First-principles data

With r2SCAN, we obtain for the (001) surface of Co5Pt4 (Cmcm) (slab: large) an oxygen adsorption energy calculated with the r²SCAN functional of 1.43 eV.